Simulation summary

Mn(NH3)O (space group P21/m) by r2SCAN+rVV10 → cell volume V (12 atoms) 106.7 Å³, volume per atom 8.890 Å³
CdIn<sub>2</sub>SiAsP<sub>3</sub> (space group Cm, #8) by HSE06 → cell volume V (16 atoms) 385.2 Å³
Fr<sub>2</sub>ZnCdAs<sub>2</sub> (space group Amm2, #38) by PBEsol → cell volume V 396.2 Å³, number of formula units Z 2, volume per atom 33.01 Å³
antifluorite Li2Te (space group Fm-3m) by r2SCAN+rVV10 → cell volume V (Z = 4) 272.2 Å³